Compound; Space group; Functional; Result
NbMo; Pm-3m; r²SCAN; net magnetisation 0.00 μB per formula unit
Bi2CoTcO6; C2/c; r2SCAN+U; magnetic moment 0.00 μB/formula unit